DFT results

Y2Mg3Rh2 [C2/m] by r2SCAN -> DOS at the Fermi level 0.54 per eV per atom
Zn2InSiAs4 [I-42m] by r2SCAN -> bulk modulus K 68 GPa